LiAgCuBr4 [Imma] by r²SCAN+rVV10 shifted to the HSE06 gap -> computed offset of the absorption onset above the band gap 0.39 eV, direct-transition absorption onset at α = 10 × 10⁴ cm⁻¹ 1.76 eV, direct absorption coefficient at 589 nm 37 per μm, photovoltaic efficiency limit of a 0.5 μm film from direct optical transitions 21.9 %
Mn2VO5 (manganese vanadium oxide) [#15], (021) surface by r2SCAN (remark: may be polar) -> surface energy σ 0.81 J m⁻²
HgPu(SO4)2 [#12] by HSE06 -> computed bandgap Eg for a single spin orientation 4.21 eV
Ba2GeSb2 [C2/m] by r²SCAN+rVV10 -> optical absorption per unit volume of a small spherical particle in water between 400 and 700 nm 12 μm²/μm³, optical absorption per unit volume of a small spherical particle in water between 700 and 1350 nm 2.9 μm²/μm³
Sc2Ru3Sn5 intermetallic [#217] by r2SCAN -> plasma frequency 2.58 eV, root mean square (RMS) electron velocity on the Fermi surface 3.41 ×10⁵ m/s, resistivity–mean free path product (ρλ) 26.8 ×10⁻¹⁶ Ω m²
Ga3AlSbAs3 [Amm2] by LDA -> cell volume per atom 23.7 Å³ per atom
ScTi3 intermetallic [#59] by r2SCAN -> number of electrons in occupied 3d states per Sc atom 2.0, band center ε_3d − EF of occupied Sc states -1.21 eV, number of electrons in occupied 3d states per Ti atom 2.9, band center ε_3d − EF of occupied Ti states -1.06 eV
non-crystalline (Al0.79B0.21)2O3 by r²SCAN with HSE06's shift (remark: a learned potential made the glass) -> computed optical band gap Eg from the Tauc plot 5.951 eV, refractive index at 633 nm 1.639
Al2GeSb2 [#109] by r²SCAN+rVV10 -> mass density 4.39 g cm⁻³, E_compound − E_competing phases 70 meV atom⁻¹, atomisation energy per atom 3.55 eV/atom
orthorhombic lanthanum scandate [#62] by HSE06 (on a learned potential's structures, which DFT didn't relax again where its forces were small, with any size correction from that potential's own relaxations, and in HSE06's lattice) -> HSE06-calculated migration energy Em of Cu_i along the easiest route 0.411 eV
Tl4BaSe7 (thallium barium selenide) [#31] by r²SCAN+rVV10 -> cell volume per atom 30.4 Å³ per atom
Li2S5O16 [#15] by r²SCAN shifted to the HSE06 gap -> direct-transition absorption onset at α = 1 × 10⁴ cm⁻¹ 7.50 eV, computed offset of the absorption onset above the band gap 0.58 eV, direct-transition absorption onset at α = 10 × 10⁴ cm⁻¹ 8.34 eV, direct absorption coefficient at 589 nm 0.00 per μm, photovoltaic efficiency limit of a 0.5 μm film from direct optical transitions 0.0 %
Au3ScO6 [P-1], interstitial Au by r²SCAN with HSE06 band edges (remark: further charges may be stable) -> acceptor level (0/−) above Ev 1.85 eV, acceptor level (0/−) below Ec 0.69 eV
Y3VO5(OH)3 [#11] by r²SCAN+U -> square root of the per-axis mean-square displacement (MSD) of Y at 298 K 0.067 Å, square root of the per-axis mean-square displacement (MSD) of V at 298 K 0.062 Å, square root of the per-axis mean-square displacement (MSD) of O at 298 K 0.087 Å, square root of the per-axis mean-square displacement (MSD) of H at 298 K 0.166 Å
CoNiPt intermetallic [#11] by r2SCAN -> number of electrons in occupied 3d states per Co atom 7.7, band center ε_3d − EF of occupied Co states -2.73 eV, number of electrons in occupied 3d states per Ni atom 8.8, band center ε_3d − EF of occupied Ni states -2.26 eV, number of electrons in occupied 5d states per Pt atom 9.0, band center ε_5d − EF of occupied Pt states -4.01 eV
RbGdSe2 (rubidium gadolinium selenide) [#194] by r²SCAN+rVV10 -> E(VB) − E(VB−1) in the spin channel of the valence-band maximum 0.00 eV
CsTlPb(CO3)AtF [#160] by r2SCAN -> ΔEf -1.62 eV/atom
bertrandite Be4Si2O7(OH)2 by LAK -> stiffness matrix element C33 249 GPa, stiffness matrix element C44 97.4 GPa, stiffness matrix element C66 64.9 GPa
CaY3BiSi3O13 [#147] by G0W0 from r²SCAN -> one-shot GW band gap 6.34 eV
monoclinic zirconium dioxide, pair made of Ca at the Zr position and Ge at the Zr position by PBE0 -> E_bind for Ca_Zr′′ + Ge_Zr^× -> (Ca_Zr–Ge_Zr)′′ (> 0 is attractive) 0.42 eV, E_bind for Ca_Zr′′ + Ge_Zr′′ -> (Ca_Zr–Ge_Zr)′′′′ (> 0 is attractive) -0.45 eV
3C-silicon carbide [#216] by HSE06+D3 -> ε(0) 9.5 [lab value: static permittivity 9.7 (3C, 300 K)]
Rb3KU2Se6 (rubidium potassium uranium selenide) [#12] by r²SCAN+rVV10 shifted to the HSE06 gap -> static index of refraction (electronic only) 2.13, high-frequency dielectric constant ε∞ 4.53, refractive index at 589 nm 2.24, static electronic birefringence 0.164, optical birefringence at 589 nm 0.237, direct-transition absorption onset at α = 1 × 10⁴ cm⁻¹ 2.55 eV
Mg4Ag2In5 [P2/m], (100) surface, ending in half a plane of In over Mg by r2SCAN -> work function Φ 3.96 eV
Y5As4Te [#71] by PET-OMat-S (machine-learned potential) -> cell volume per atom 25.7 Å³ per atom